Calculations on AgSn3Se4 (silver tin selenide) (I4/mmm) with r²SCAN+rVV10 yield a formation energy of -0.38 eV per atom.